Calculations on TiCrB2 [Amm2] with DFT (r2SCAN) yield an interband part of Im ε(ω) at a photon energy of 3 eV of 20 and an interband part of Im ε(ω) at a photon energy of 5 eV of 13.